| Compound | Symmetry | System | Method | Remark | Result |
|---|---|---|---|---|---|
| Zr₃IrZn₂ | P-3m1, no. 164 | - | r²SCAN | - | unscreened free-electron (Drude) plasma energy 3.14 eV; lowest plasmon energy 15.21 eV; plasmonic figure of merit −ε′/ε″ at 633 nm 0.10; solar absorptance at zero transmittance 42 %; visible transmittance T_vis at a film thickness of 10 nm 23 %; energy width ΔE of the hyperbolic window 0.00 eV |
| Ho₂Al | Pnma, no. 62 | - | r²SCAN | - | C44 41.4 GPa; C55 24.7 GPa; C66 44.7 GPa |
| Ti₃Nb₂Ga₂ | R-3m, no. 166 | - | r²SCAN | - | computed energy gap 0.00 eV |
| K₃Cd₂SbO₆ | C2/m, no. 12 | K monovacancy (V_K), Wyckoff site 4g, x = 0, y = 0.32, z = 0, growth conditions minimizing the defect's E_form | r2SCAN with HSE06 band edges | further charges may be stable | formation energy for E_F in the middle of the band gap 0.29 eV |
| In₂CrTeO₈ | Cmmm, no. 65 | - | r²SCAN | - | electron DOS effective mass 14 m₀; effective conduction band density of states (300 K) 1.3e+21 per cm³; energy difference from the first conduction band to the next with the same spin 0.91 eV; hole mass 6.9 m₀; m*_DOS,h 6.2 m₀; valence band effective density of states N_v at 300 K 3.8e+20 per cm³ |
| Ir₄Co | R-3m, no. 166 | - | PET-OMat-S (machine-learned potential) | - | c44 162.9 GPa; Poisson's ratio from the Hill-averaged bulk and shear moduli 0.237; longitudinal sound velocity v_l (polycrystalline) 5.254 km/s; polycrystalline transverse sound velocity 3.084 km/s; Debye temperature (elastic) 423.3 K |
| Ag₂BeSnTe₄ | I-4, no. 82 | temperature: 300 | Boltzmann equation in PET-MAD, on a structure that the potential relaxed and DFT didn't | - | coherence fraction κ_C/κ_L at 300 K (MLIP, BTE) 2.43 %; 4ph share of the total scattering rate of heat-carrying phonons at 300 K (phonon BTE with an ML potential) 17.7 %; phonon mean-free-path at a normalised accumulated thermal conductivity of 0.5 at 300 K (Peierls–Boltzmann equation, ML interatomic potential) 134.8 nm; lattice thermal conductivity κ_a at 300 K (Boltzmann transport, ML potential) 2.81 W/(m K); BTE-calculated LTC along the b axis at 300 K using a machine-learning force field (MLFF) 2.81 W/(m K); lattice thermal conductivity along the c axis at 300 K (BTE, MLIP) 2.69 W/(m K) |
| beta-Ga2O3 | C2/m | interstitial As | r2SCAN with HSE06 band edges | further charges may be stable | (5+/3+) transition level above the valence band 1.85 eV; (5+/3+) transition level below the conduction band 2.32 eV; (3+/+) transition level above the valence band 2.79 eV; (3+/+) transition level below the conduction band 1.39 eV |
| K₄PdP₂S₈ | P-1, no. 2 | - | r2SCAN+rVV10 | - | C11 38.7 GPa; C12 9.7 GPa; C13 8.4 GPa; C22 34.9 GPa; C23 15.6 GPa; C33 42.6 GPa |
| TlTe₂ | I4/mcm, no. 140 | (001) surface plane, slab: large | r²SCAN | - | ΔE_COOH* (r2SCAN) -0.50 eV; ΔE_HCOO* (r2SCAN) -0.60 eV; r2SCAN adsorption energy difference (COOH minus HCOO) 0.1 eV |
| Mg₂Si | Fm-3m, no. 225 | (331) surface plane, outermost layer Mg, subsurface Si | r²SCAN | - | surface energy per unit area 0.85 J m⁻² |
| Sc₂Te₃ | Fddd, no. 70 | Zn-for-Sc substitution (Zn_Sc), Wyckoff site 16g, x = 0.12, y = 0.12, z = 0.04, growth conditions minimizing the defect's E_form | r2SCAN+rVV10 with HSE06 band edges | - | formation energy for E_F in the middle of the band gap 0.76 eV |
| rhombohedral graphite (C) | R-3m | Ge substituting for C, 1 in 50 | r²SCAN | doubtful: it includes the strain energy of another functional's geometry | substitutional energy 5.52 eV |
| NaBaTeF | P4/nmm | - | LDA | - | average high-frequency dielectric constant 4.688; mean long-wavelength refractive index 2.165; refractive index difference n_e − n_o -0.129 |
| Ni7GeAs2 | I4/mmm | - | r²SCAN | - | volume per atom 12.3 Å^3/atom |
| Ta₂NbMoS₈ | Pmm2, no. 25 | - | rVV10 | - | volume per atom 19.8 Å^3/atom |
| Zr2AgSi | P4/mmm | on the lattice of Zr2AgAl | OFR2 | - | average DOS within approximately ±0.2 eV of the Fermi level 0.787 states/eV per atom; mean Fermi velocity ⟨v_F⟩ 3.648 10⁵ m/s |
| MnNbVO₆ | Cm, no. 8 | - | r2SCAN+U | - | unsigned quadrupole coupling constant (QCC) of Nb 56.2 MHz; maximum niobium nuclear quadrupole resonance (NQR) frequency 9.37 MHz; electric field gradient V_zz at V -3.84 ×10²¹ V/m²; electric field gradient asymmetry η at the vanadium nucleus 0.83; unsigned quadrupole coupling constant (QCC) of V 4.83 MHz; maximum vanadium nuclear quadrupole resonance (NQR) frequency 0.958 MHz |
| Mn₅Sn(PO₄)₆ | P1, no. 1 | - | r2SCAN+U | - | shear modulus 51.5 GPa; elastic modulus 137 GPa; Poisson's ratio 0.33; mass per unit volume 3.61 g cm⁻³; bulk modulus B 133 GPa; Ranganathan–Ostoja-Starzewski anisotropy index 0.24 |
| ScZrGe₂ | P2/c, no. 13 | - | r²SCAN | - | plasma frequency 2.11 eV; r.m.s. Fermi speed 3.33 ×10⁵ m/s; ρ·λ 39.6 ×10⁻¹⁶ Ω m²; minimum plasma energy ħω_p 2.04 eV; maximum plasma frequency 2.21 eV; product of resistivity and electron mean free path along the most favourable axis 35.0 ×10⁻¹⁶ Ω m² |
| Ag₂HgSI₂ | Cmc2₁, no. 36 | - | r2SCAN+SOC | - | intrinsic thermopower at 900 K -753 μV K⁻¹ |
| ZrRh2Au | P4/mmm | - | r²SCAN | - | Zr 4d PDOS at E_F (states/eV/Zr atom) 0.22; Rh 4d PDOS at E_F (states/eV/Rh atom) 1.04; Au 5d PDOS at E_F (states/eV/Au atom) 0.30 |
| TeSe₂ | R-3m, no. 166 | hole carriers | HSE06+SOC | - | highest power factor normalised by the relaxation time at 300 K 58 ×10¹⁰ W/(m K² s); highest power factor normalised by the relaxation time at 600 K 130 ×10¹⁰ W/(m K² s); highest power factor normalised by the relaxation time at 900 K 170 ×10¹⁰ W/(m K² s) |
| Rb₂RuBr₆ | Fm-3m, no. 225 | - | r2SCAN+rVV10 | - | E_f -1.17 eV atom⁻¹ |